First-principles data

crystal & space group & theory & result \\
\hline
Ca$_2$MgMoO$_6$ & C2/m, #12 & DFT-r2SCAN & electron Frohlich coupling 3.58; electron polaron binding 266 meV; hole Frohlich coupling 4.29; hole polaron binding 321 meV; mean longitudinal polar phonon 70 meV \\
rock-salt quicklime & Fm$\bar{3}$m, #225 & DFT-r2SCAN & electron Frohlich coupling 2.31; electron polaron binding 167 meV; electron polaron mass 0.94 m_e; hole Frohlich coupling 3.44; hole polaron binding 253 meV; hole polaron mass 3.2 m_e \\
Ba(SCN)Cl & P21/m & DFT-r2SCAN & electron Frohlich coupling 4.60; electron polaron binding 120 meV; electron polaron mass 4.0 m_e; hole Frohlich coupling 7.37; mean longitudinal polar phonon 24 meV \\
cubic spinel Zn2GeO4 & Fd-3m & DFT-r2SCAN & electron Frohlich coupling 1.15; electron polaron binding 81 meV; electron polaron mass 0.32 m_e; hole Frohlich coupling 2.95; hole polaron binding 214 meV; hole polaron mass 3.5 m_e \\
silicon ditelluride & I$\bar{4}$2d, #122 & r2SCAN+rVV10 and r2SCAN & electron Frohlich coupling 0.371; electron polaron binding 9.3 meV; electron polaron mass 0.44 m_e; hole Frohlich coupling 0.381; hole polaron binding 9.6 meV; hole polaron mass 0.45 m_e \\
Li4Al3Si3O12Cl & P-43n & DFT-r2SCAN & electron Frohlich coupling 2.26; electron polaron binding 177 meV; electron polaron mass 0.79 m_e; hole Frohlich coupling 11.4; mean longitudinal polar phonon 76 meV \\
praseodymium oxyiodide & P4/nmm, #129 & r2SCAN+rVV10 and r2SCAN & electron Frohlich coupling 3.26; electron polaron binding 117 meV; electron polaron mass 3.2 m_e; hole Frohlich coupling 2.96; hole polaron binding 105 meV; hole polaron mass 2.0 m_e \\
CuSnIrS4 & Imma & DFT-r2SCAN & electron Frohlich coupling 0.331; electron polaron binding 7.9 meV; electron polaron mass 0.49 m_e; hole Frohlich coupling 0.490; hole polaron binding 12 meV; hole polaron mass 0.75 m_e \\
cubic perovskite CsCdBr3 & Pm-3m & r2SCAN+rVV10 and r2SCAN & electron Frohlich coupling 2.40; electron polaron binding 38 meV; electron polaron mass 0.31 m_e; hole Frohlich coupling 5.58; mean longitudinal polar phonon 15 meV \\
ZnAs & Pbca & DFT-r2SCAN & electron Frohlich coupling 0.197; electron polaron binding 4.1 meV; electron polaron mass 0.19 m_e; hole Frohlich coupling 0.252; hole polaron binding 5.2 meV; hole polaron mass 0.29 m_e \\
Bi$_2$O$_2$(C$_4$O$_4$) & C2/m, #12 & r2SCAN+rVV10 and r2SCAN & electron Frohlich coupling 4.76; electron polaron binding 266 meV; hole Frohlich coupling 2.48; hole polaron binding 135 meV; hole polaron mass 1.4 m_e; mean longitudinal polar phonon 53 meV \\
paracostibite cobalt antimony sulfide & - & DFT-r2SCAN & electron Frohlich coupling 0.142; electron polaron binding 4.4 meV; electron polaron mass 0.60 m_e; hole Frohlich coupling 0.133; hole polaron binding 4.1 meV; hole polaron mass 0.49 m_e \\
K2ReH9 & P-62m & DFT-r2SCAN & electron Frohlich coupling 10.9; mean longitudinal polar phonon 25 meV \\
Zn3In2Se6 & R3 & r2SCAN+rVV10 and r2SCAN & electron Frohlich coupling 0.451; electron polaron binding 11 meV; electron polaron mass 0.15 m_e; hole Frohlich coupling 1.05; hole polaron binding 27 meV; mean longitudinal polar phonon 25 meV \\
Cd$_3$PCl$_3$ & P$\bar{3}$m1, #164 & r2SCAN+rVV10 and r2SCAN & electron Frohlich coupling 1.81; electron polaron binding 38 meV; electron polaron mass 0.38 m_e; hole Frohlich coupling 13.0; mean longitudinal polar phonon 21 meV \\
ZnS & P3m1 & DFT-r2SCAN & electron Frohlich coupling 0.526; electron polaron binding 22 meV; electron polaron mass 0.21 m_e; mean longitudinal polar phonon 42 meV \\